Simulation summary

rev-vdW-DF2 predicts that monoclinic Nb₄S₃Se₂Te₃ (space group Pm) has a unit cell volume (12 atoms) of 281.2 Å³.